PbFeO(BO3) (space group Pnma); vdW-DF3-opt2; formation enthalpy -1.79 eV per atom
rhombohedral Ca3LaIn4 (space group R-3m, No. 166); DFT (r2SCAN); formation enthalpy -0.60 eV per atom
Cs3NaTe (space group Pm-3m); hybrid DFT (HSE06); formation enthalpy -0.60 eV per atom
orthorhombic Ni2PtP (space group Cmcm, No. 63); DFT (r2SCAN); formation enthalpy -0.45 eV per atom